Calculated properties

Q: What does r2SCAN+rVV10 give for a film of cubic KZnF₃(100) on orthorhombic perovskite BaTiO₃(100)?
A: The W_sep is 2.01 J/m², the shortest distance across the interface is 1.98 angstrom and the interface dipole barrier is 2.55 eV.

Task: estimate the HSEsol result for δ-yttrium(III) sulfide.
Answer: calculated bandgap 2.22 eV
Experimentally, it has a band gap of 2.58 eV (monoclinic).

Q: What does r2SCAN + spin-orbit coupling give for trigonal CaMg₂As₂ (space group P3̄m1)?
A: The undoped electrical conductivity over relaxation time at 900 K is 0.00046 ×10¹⁸ per Ω m s.

Q: What does r2SCAN + spin-orbit coupling give for cubic perovskite CsYbF₃ (remark: The undoped crystal's own electrons and holes change the coefficient by 10 μV/K or more up to 10²¹ per cm³ at 300 K, up to 10²¹ at 600 K and up to 10²¹ at 900 K, and the second set's often at heavier doping and lower temperature too. Those values, of which some even have their sign reversed, hang on the gap, and on giving electrons and holes the same relaxation time. r2SCAN can close a real gap. HSE06 gives these bands a gap of 1.18 eV; The holes are so heavy that they may hop rather than move in bands, which the calculation assumes)?
A: The undoped electrical conductivity over relaxation time at 300 K is 33 ×10¹⁸ per Ω m s, the undoped electrical conductivity over relaxation time at 600 K is 45 ×10¹⁸ per Ω m s and the undoped electrical conductivity over relaxation time at 900 K is 55 ×10¹⁸ per Ω m s.